Task: estimate the r2SCAN meta-GGA result for Ni2SSe [P-4m2].
Answer: unit cell volume 67.97 Å³ and number of formula units Z 1

Q: What does r2SCAN meta-GGA give for Hf2Ti4In2N [I4/mmm]?
A: The unit cell volume is 313.9 Å³ and the number of atoms in the cell is 18.

Q: What does rigid-ion Morse (force field) give for BaCaTi2O6 [Pmm2] (remark: doubtful)?
A: The unit cell volume is 121.1 Å³ and the number of formula units Z is 1.

Task: estimate the GGA-PBE result for Heusler Ni2MnGe [Fm-3m].
Answer: unit cell volume (Z = 4) 195.8 Å³ and volume per atom 12.24 Å³